compound  space group  theory  result
Ir3Zn  I4/mmm  HSE06  conventional cell volume (8 atoms) 110.9 Å³
NbTaSi4  F222  LDA  conventional cell volume 339.8 Å³; number of atoms in the cell 24
Au3InBi4  P-3m1  PBEsol  conventional cell volume 422.5 Å³; number of formula units Z 2
Rb2Ge2Se5  P21/c  r2SCAN  conventional cell volume (72 atoms) 2539 Å³
Mg2CdZnS2O2  Pm  PBEsol  conventional cell volume 135.3 Å³; number of formula units Z 1; volume per atom 16.91 Å³
CsTlI2  P4/mmm  PBE  conventional cell volume (Z = 1) 179.1 Å³
Sr2Cu2Cr2TeS5  Pm  r2SCAN  conventional cell volume 248.7 Å³; number of formula units Z 1
Sr2InTaO6  I4/m  PBEsol  conventional cell volume 267.2 Å³; number of atoms in the cell 20
In2Ga2As2SbP  Pm  PET-MAD-S 1.6 (machine-learned potential)  conventional cell volume 209.9 Å³; number of formula units Z 1
V2CGe  P63/mmc  r2SCAN  conventional cell volume 93.88 Å³; number of formula units Z 2
LaIn3  Pm-3m  PBE+D3  conventional cell volume (4 atoms) 105.5 Å³
BaCuSeF  P4/nmm  BLYP  conventional cell volume (8 atoms) 177.9 Å³